{"compound": "Co2AlO4", "space_group": "#74", "system": "at 300 K", "method": "r2SCAN+U", "median mean free path Λ of thermal energy carriers [nm]": 130, "median group velocity of heat-carrying phonons [km s⁻¹]": 4.3, "τ_median of heat-conducting phonons [ps]": 28}
{"compound": "Y2HfO5", "space_group": "Pnma", "system": "at 300 K", "method": "DFT-r2SCAN", "median mean free path Λ of thermal energy carriers [nm]": 47, "median group velocity of heat-carrying phonons [km s⁻¹]": 2.9, "τ_median of heat-conducting phonons [ps]": 16}
{"compound": "B2AsP", "space_group": "#115", "system": "at 600 K", "method": "DFT-r2SCAN", "median mean free path Λ of thermal energy carriers [nm]": 280, "median group velocity of heat-carrying phonons [km s⁻¹]": 4.6, "τ_median of heat-conducting phonons [ps]": 61}
{"compound": "LaYTe3", "space_group": "#63", "system": "at 600 K", "method": "r2SCAN+rVV10", "median mean free path Λ of thermal energy carriers [nm]": 2.8, "median group velocity of heat-carrying phonons [km s⁻¹]": 1.6, "τ_median of heat-conducting phonons [ps]": 2.1}
{"compound": "CaCu3O4", "space_group": "#65", "system": "at 300 K", "method": "DFT-r2SCAN", "median mean free path Λ of thermal energy carriers [nm]": 11, "median group velocity of heat-carrying phonons [km s⁻¹]": 3.8, "τ_median of heat-conducting phonons [ps]": 2.7}
{"compound": "NaCu3F7", "space_group": "#15", "system": "at 300 K", "method": "DFT-r2SCAN", "median mean free path Λ of thermal energy carriers [nm]": 6.9, "median group velocity of heat-carrying phonons [km s⁻¹]": 2.2, "τ_median of heat-conducting phonons [ps]": 2.7}
{"compound": "LaSi3N5", "space_group": "#19", "system": "at 600 K", "method": "DFT-r2SCAN", "median mean free path Λ of thermal energy carriers [nm]": 50, "median group velocity of heat-carrying phonons [km s⁻¹]": 3.4, "τ_median of heat-conducting phonons [ps]": 13}
{"compound": "Tl2SnO3", "space_group": "Pnma", "system": "at 300 K", "method": "DFT-r2SCAN", "median mean free path Λ of thermal energy carriers [nm]": 5.0, "median group velocity of heat-carrying phonons [km s⁻¹]": 1.6, "τ_median of heat-conducting phonons [ps]": 1.8}